Calculated properties

Ga₂AlSbAs₂ (P3m1); DFT-r2SCAN; cell volume V (6 atoms) 148.8 Å³; volume per atom 24.80 Å³
Ni₃Ga (I4/mmm); OFR2; cell volume V (8 atoms) 87.66 Å³
Ta₂Pb (I4/mmm); DFT-r2SCAN; cell volume V (6 atoms) 118.6 Å³
SiC (silicon carbide) (Imm2); SCAN0; cell volume V 88.61 Å³; number of formula units Z 4
cubic germanium monotelluride; PBEsol+SOC; cell volume V (8 atoms) 206.9 Å³
Ni5Ag (P4/mmm); MACE-MPA-0 (machine-learned potential); cell volume V (6 atoms) 72.76 Å³
Mn2FeSi (Cmcm); DFT-r2SCAN; cell volume V (16 atoms) 193.6 Å³
Zn4Se2TeS (Amm2); Stillinger-Weber (force field); cell volume V (16 atoms) 377.5 Å³
Cs₂SiF₆ (caesium hexafluorosilicate) (Fm3̄m); DFT-r2SCAN; cell volume V 703.1 Å³; number of formula units Z 4
SrNi2As2 (P4/nmm); optB88-vdW; cell volume V (10 atoms) 178.7 Å³
GaSi₅ (P6̄m2); DFT-r2SCAN; cell volume V (Z = 1) 86.94 Å³
HgCd₂SSe₂ (Imm2); DFT-PBE; cell volume V (Z = 2) 346.2 Å³
ordered LiI₀.₅Cl₀.₅ (P3m1); DFT-r2SCAN; cell volume V (4 atoms) 105.9 Å³
ordered Al₀.₅In₀.₅N (Cm); MACE-MPA-0 (machine-learned potential); cell volume V (24 atoms) 311.8 Å³
ScRh4Ir (C2/m); DFT-r2SCAN; cell volume V 347.3 Å³; number of formula units Z 4
MgNi8 (Cmmm); DFT-r2SCAN; cell volume V 397.8 Å³; number of formula units Z 4; volume per atom 11.05 Å³
Zn₂AlPN₄ (I4̄2m); r²SCANh; cell volume V (16 atoms) 164.5 Å³
SrCaF4 (I41/amd); PET-MAD-S 1.6+D3(BJ) (machine-learned potential); cell volume V (24 atoms) 352.6 Å³
In₄PAs₃ (Amm2); PW91; cell volume V 456.4 Å³; number of formula units Z 2
ScGe₂NbO₈ (I4̄m2); DFT (LDA); cell volume V (24 atoms) 262.4 Å³
MgCo₂Ge (P4/mmm); MACE-MPA-0 (machine-learned potential); cell volume V (4 atoms) 49.58 Å³
AlGa₂P₃Ge₃S₃ (P31m); HSE06+D3(BJ); cell volume V (Z = 1) 251.2 Å³; volume per atom 20.93 Å³
B2Al3P3Sb2 (R3m); PET-OMAD-S (machine-learned potential); cell volume V (hexagonal axes) 582.3 Å³; number of formula units Z 3
ScCl₃ (scandium(III) chloride) (Pm3̄m); DFT-r2SCAN; cell volume V (Z = 1) 122.6 Å³; volume per atom 30.65 Å³